Computed values

scandium hafnium zirconium arsenide (ScHfZr2As4) [P2/m] / DFT-r2SCAN / volume of the unit cell: 161.1 Å³ / number of atoms in the cell: 8
potassium bismuth selenide (KBiSe2) [R3m] / DFT-PBEsol / volume of the unit cell (hexagonal axes, 12 atoms): 358.5 Å³
Li2CdGeS3Te [Cm] / MACE-MPA-0 (machine-learned potential) / volume of the unit cell (16 atoms): 385.1 Å³
hexagonal InGaO3 [P6_3/mmc] / r²SCAN+rVV10 / volume of the unit cell (Z = 2): 114.6 Å³
calcium tungsten arsenide (Ca3W2As6) [I4/mmm] / DFT-r2SCAN / volume of the unit cell: 542.9 Å³ / number of formula units Z: 2 / volume per atom: 24.68 Å³
B1 silver chloride / PBE+D3(BJ) / volume of the unit cell: 166.9 Å³ / number of formula units Z: 4
AlB2-type BaGa2 / rev-vdW-DF2 / volume of the unit cell (Z = 1): 85.60 Å³
tantalum monoxide (TaO) [Pm-3m] / SevenNet-l3i5 (machine-learned potential) / volume of the unit cell (6 atoms): 75.72 Å³